Calculated properties

glassy 42TiO2-58TeO2 (mol%) / r2SCAN+rVV10 (remark: a learned potential made the glass) / electronic dielectric constant ε_el 4.89 / ε_s 23.4
glassy Si0.62Mg0.17Ba0.11Al0.1O1.215N0.304 / r2SCAN+rVV10 (remark: a learned potential made the glass) / electronic dielectric constant ε_el 2.81 / ε_s 8.20
glassy Si0.79Al0.12Zr0.09O0.496N0.963 / r2SCAN+rVV10 (remark: a learned potential made the glass) / electronic dielectric constant ε_el 3.81 / ε_s 8.91
amorphous Hf67Zr25Zn8 oxide / r2SCAN+rVV10 (remark: a learned potential made the glass) / electronic dielectric constant ε_el 4.42 / ε_s 21.8
amorphous Sn64W20Al16 oxide / r2SCAN+rVV10 (remark: a learned potential made the glass) / electronic dielectric constant ε_el 3.94 / ε_s 12.6
glassy 60Al2O3-32ZrO2-8TiO2 (mol%) / r2SCAN+rVV10 (remark: a learned potential made the glass) / electronic dielectric constant ε_el 3.35 / ε_s 11.3
glassy 54.2SiO2-32.8BaO-13Nb2O5 (mol%) / r2SCAN+rVV10 (remark: a learned potential made the glass) / electronic dielectric constant ε_el 2.96 / ε_s 12.2
glassy Si0.67B0.19Al0.08Ca0.06O0.637N0.779 / r2SCAN+rVV10 (remark: a learned potential made the glass) / electronic dielectric constant ε_el 3.21 / ε_s 7.24
glassy 64.4SnO2-13Ga2O3-22.6GeO2 (mol%) / r2SCAN+rVV10 (remark: a learned potential made the glass) / electronic dielectric constant ε_el 3.87 / ε_s 13.3
a-Al0.77Hf0.17Sr0.06OxNy (N/(N+O) = 0.07) / r2SCAN+rVV10 (remark: a learned potential made the glass) / electronic dielectric constant ε_el 3.21 / ε_s 11.1
amorphous Hf60Al40 oxide / r2SCAN+rVV10 (remark: a learned potential made the glass) / electronic dielectric constant ε_el 3.84 / ε_s 16.7
glassy Ge49S37Se14 / r2SCAN+rVV10 (remark: a learned potential made the glass) / electronic dielectric constant ε_el 10.2 / ε_s 23.0